First-principles data

orthorhombic La₃Ag₄Si₄ (space group Immm, #71) by r2SCAN => compression modulus 87 GPa
hexagonal Ba₃CaTe₂S₃ (space group P6₃/m, #176) by r²SCAN+rVV10 => compression modulus 30 GPa